First-principles data

crystal & symmetry & functional & result \\
\hline
PbCdSSe & P-6m2, no. 187 & DFT-LDA & cell volume V 187.1 Å³; number of atoms in the cell 8 \\
Pb3Sr5 & I4/mmm, no. 139 & GGA-PBE & cell volume V 622.0 Å³; number of formula units Z 2 \\